formula	space group	theory	result
MgCu2-type NdPt2	-	PBE	unit-cell volume (Z = 8) 475.7 Å³
MnFe6Si	Pm-3	r2SCAN	unit-cell volume 94.64 Å³; number of formula units Z 1
tin oxide SnO2	No. 87	SevenNet-0+D3(BJ) (machine-learned potential)	cell volume (24 atoms) 368.7 Å³
sodium tantalum oxide NaTaO2	No. 194	r2SCAN	volume of the conventional unit cell 86.64 Å³; number of formula units Z 2
LiYCSe	No. 12	r2SCAN+rVV10	conventional cell volume (Z = 4) 279.8 Å³
magnesium aluminum nitride Mg3Al2N4	No. 15	r2SCANh	unit cell volume 385.2 Å³; number of atoms in the cell 36
TiTaMoAl9 intermetallic	No. 42	PET-OMat-S (machine-learned potential)	unit-cell volume (48 atoms) 749.1 Å³; volume per atom 15.61 Å³
hcp Al	-	PBE	cell volume V 33.16 Å³; number of atoms in the cell 2; volume per atom 16.58 Å³